At the r2SCAN+rVV10 level, C<sub>16</sub>H<sub>13</sub>N<sub>3</sub>O in Pc shows a hole eff. mass (16° from [10−1]) of 8.8 mₑ, a hole effective mass along b of 12 mₑ and an effective mass of holes at 22° to the ab-plane normal of 35 mₑ.
According to r2SCAN+rVV10, BSeF in R3m has an in-plane (ab) hole effective mass of 0.36 mₑ and a hole effective mass along c of 32 mₑ.
According to r2SCAN+rVV10, Sr3CaH4Br4 in P4mm has an in-plane (ab) hole effective mass of 1.9 mₑ and a hole effective mass along c of 0.47 mₑ.
At the r2SCAN+rVV10 level, FrGdCdSe<sub>3</sub> in Cmcm shows a hole effective mass along a of 0.45 mₑ, a hole effective mass along c of 1.8 mₑ and a hole effective mass along b of 3.8 mₑ.
According to r2SCAN+U, YCoF<sub>5</sub> in C2/c has an effective hole mass along a direction 3° from the a axis of 23 mₑ and a hole effective mass along b of 41 mₑ.
According to r2SCAN, Tl<sub>6</sub>MoO<sub>12</sub> in R-3 has an in-plane (ab) hole effective mass of 5.8 mₑ and a hole effective mass along c of 8.1 mₑ.
At the r2SCAN level, BaSr<sub>2</sub>F<sub>7</sub> in C2/m shows an effective hole mass along a direction 20° from the a axis of 4.4 mₑ, a hole eff. mass (10° from [101]) of 15 mₑ and a hole effective mass along b of 19 mₑ.
At the r2SCAN level, PbCeF6 in P2/c shows an effective hole mass along a direction 15° from the a axis of 0.90 mₑ, a hole effective mass along b of 1.3 mₑ and an effective mass of holes at 15° to the ab-plane normal of 3.8 mₑ.
At the r2SCAN level, triclinic ruthenium tetraphosphide shows an effective mass of holes at 39° to the b-axis of 0.40 mₑ, a hole effective mass m<sub>h</sub>* at 29° from the b* axis of 1.1 mₑ and a m* of holes at 41° from the c-axis of 1.5 mₑ.
According to r2SCAN, Ac<sub>2</sub>CdOsO<sub>8</sub> in P-1 has a hole eff. mass (11° from [11−1]) of 1.3 mₑ, a hole eff. mass (30° from [1−11]) of 3.0 mₑ and a hole eff. mass (17° from [011]) of 5.6 mₑ.
At the r2SCAN+rVV10 level, Ag<sub>2</sub>ZnSiTe<sub>4</sub> in I-4 shows an in-plane (ab) hole effective mass of 0.57 mₑ and a hole effective mass along c of 0.36 mₑ.
At the r2SCAN+rVV10 level, C20H22N4O6 in P-1 shows an effective hole mass along a direction 4° from the a axis of 1.9 mₑ, a hole eff. mass (10° from [1−1−1]) of 8.5 mₑ and a hole eff. mass (14° from [01−1]) of 12 mₑ.